Computed values

At the r²SCANh level, monoclinic Y<sub>3</sub>Ta<sub>9</sub>O<sub>26</sub>F in P2<sub>1</sub>/m, #11 shows a cell volume (78 atoms) of 964.1 Å³.
According to r2SCAN meta-GGA, Ga in Fm-3m has a cell volume (4 atoms) of 71.39 Å³.
At the DFT-LDA level, Sr2MgSO6 in Fm-3m shows a cell volume of 406.8 Å³, a number of atoms in the cell of 40 and a volume per atom of 10.17 Å³.
At the r2SCAN meta-GGA level, BaCuGe3 in Fmm2 shows a cell volume of 423.8 Å³, a number of atoms in the cell of 20 and a volume per atom of 21.19 Å³.